## burpalite (ZrCaNa2Si2O7F2), lithium at the calcium position (Li_Ca)
r2SCAN with HSE06 band edges results
remark: further charges may be stable
zero-phonon line (ZPL) for electron capture at q = 0: 4.65 eV
reorganization energy for electron capture by the q = 0 defect: 1.66 eV
average phonon energy for electron capture in charge state 0: 77 meV
lower bound on the HR factor for electron capture at charge 0: 21.5
configuration-coordinate crossing-point barrier for electron capture by the 0 charge state: 1.36 eV
peak emission energy E_em for electron capture at charge 0 (if radiative): 3.00 eV

## IrCe6Br10 (P-1, no. 2)
r2SCAN+U results
heat of formation: -2.0 eV per atom